First-principles data

GGA-PBEsol gives TiAu$_{2}$Al (space group No. 123) a lowest optical phonon at the zone centre (negative if imaginary) of 61.97 cm⁻¹. HSE06 hybrid DFT predicts that NaMgFeF$_{6}$ (space group No. 150) has a sizes of the largest moments within atomic spheres (Fe) of 4.14 μB. r2SCAN+rVV10 predicts that Ba2AlBiAs (space group P21/m) has a bulk modulus of 26 GPa. r2SCAN+U predicts that Ag$_{2}$Mn$_{3}$V$_{3}$O$_{12}$ (space group No. 15) has a volume of 12.4 Å³ per atom.